Simulation summary

With r2SCAN meta-GGA, we obtain for BaLa₂IrO₆(O₂) (P2/m, monoclinic) an Ir 5d PDOS per atom integrated over occupied states of 6.0, an occupied Ir 5d band centre relative to the VBM of -4.87 eV, an O 2p PDOS per atom integrated over occupied states of 4.7 and an occupied O 2p band centre relative to the VBM of -2.86 eV.
With r2SCAN meta-GGA, we obtain for LaIr₂Ge (I4₁/amd, tetragonal) a Ge 4s PDOS per atom integrated over occupied states of 1.3, a centre of gravity of the occupied Ge 4s states with respect to the Fermi energy of -9.58 eV, a Ge 4p PDOS per atom integrated over occupied states of 2.8 and a centre of gravity of the occupied Ge 4p states with respect to the Fermi energy of -4.05 eV.
Calculations on NiPt₃B₂ (Pm, monoclinic) with r2SCAN meta-GGA yield a Ni 3d PDOS per atom integrated over occupied states of 8.8, a centre of gravity of the occupied Ni 3d states with respect to the Fermi energy of -1.62 eV, a Pt 5d PDOS per atom integrated over occupied states of 8.9, a centre of gravity of the occupied Pt 5d states with respect to the Fermi energy of -3.72 eV, a B 2p PDOS per atom integrated over occupied states of 2.6 and a centre of gravity of the occupied B 2p states with respect to the Fermi energy of -4.98 eV.
With r2SCAN meta-GGA, we obtain for BaCo2Ga6Al3 (P6/mmm) a Ga 4p PDOS per atom integrated over occupied states of 2.3, a centre of gravity of the occupied Ga 4p states with respect to the Fermi energy of -3.56 eV, an Al 3p PDOS per atom integrated over occupied states of 2.0 and a centre of gravity of the occupied Al 3p states with respect to the Fermi energy of -4.41 eV.